Simulation summary

* omeiite (OsAs₂) in Pnnm, carriers: electrons: full matrix elements in PBEsol, on HSE06's bands electron mobility calculated with full electron–phonon matrix elements 84 cm²/(V s)
* TmBiO₃ in R-3, carriers: electrons: full matrix elements in PBEsol, on HSE06's bands electron mobility calculated with full electron–phonon matrix elements 38 cm²/(V s)